Calculations on a (2 2 1)-oriented delta-InNi surface [No. 221] (spin polarization neglected) with r2SCAN+rVV10 yield a surface energy of 1.5 J m⁻².